First-principles data

According to r2SCAN with HSE06 band edges, the Te vacancy in orthorhombic ruthenium ditelluride (in the growth that favours it most) (remark: further charges may be stable) has an E_f(q = -1, EF = E_VBM) of 3.55 eV, an E_f(q = -2, EF = E_VBM) of 4.22 eV, an E_f(q = -3, EF = E_VBM) of 5.63 eV and an E_f(q = -4, EF = E_VBM) of 7.09 eV.

According to r²SCAN, cubic Zr4Mn7Ge6 (Im-3m, cubic) has a L* of 74, a CIE 1976 a* coordinate of 4, a b* (CIELAB color) of 1 and a metric chroma C*ab of 4.

At the r²SCAN level, YTiNbO6 (P21/c) shows a m*_DOS (electrons) of 7.5 m_e, an effective density of states at the conduction band edge at 300 K of 5.2e+20 per cm³, a CB1–CB2 separation of 0.00 eV, a mh of 2.4 m_e, a valence-band density-of-states effective mass of 2.5 m_e and an effective density of states in the valence band at 300 K of 9.8e+19 per cm³.

At the r²SCAN level, hexagonal BaRh2Zn3 (P6/mmm, hexagonal) shows a Ba 5d projected DOS at the Fermi level (states/eV per Ba atom) of 0.32, a Rh 4d projected DOS at the Fermi level (states/eV per Rh atom) of 0.29 and a Zn 3d projected DOS at the Fermi level (states/eV per Zn atom) of 0.007.